DFT results

crystal & space group & system & method & largest screened d-shell local moment in the paramagnetic phase [μ_B] & maximum short-time (τ = 0) d-shell moment [μ_B] \\
\hline
zirconium oxide (Zr$_3$O) & P6$_3$22 & Ni at the Zr position (Ni$_{\mathrm{Zr}}$), 1 in 18 & PBEsol+DMFT & 0.116 & 1.050 \\
Ba2Mn2As2O & C2/m & neutral As vacancy, 28-atom cell & PBEsol+DMFT & 4.739 & 4.769 \\